DFT results

- Cu2Zn (Fm-3m): r²SCAN cell volume V 1308 Å³, number of formula units Z 36
- CoNiTe2 (P-3m1): PBEsol cell volume V 70.68 Å³, number of formula units Z 1
- ZrTe3O8 (Ia-3): r2SCANh cell volume V (Z = 8) 1472 Å³
- ZrTi2PdSi4 (Pmmm): PBEsol cell volume V 119.0 Å³, number of formula units Z 1
- MgAg2SnSe4 (I-42m): r²SCAN cell volume V 437.9 Å³, number of atoms in the cell 16
- Cd5S2Se2Te (Imm2): Stillinger-Weber (force field) cell volume V (20 atoms) 552.9 Å³
- RuNiGe4 (R-3m): PET-OMAD-S (machine-learned potential) cell volume V (hexagonal axes) 284.3 Å³, number of atoms in the cell 18, volume per atom 15.79 Å³
- SnO2 (Fd-3m): LDA cell volume V 665.6 Å³, number of atoms in the cell 24, volume per atom 27.73 Å³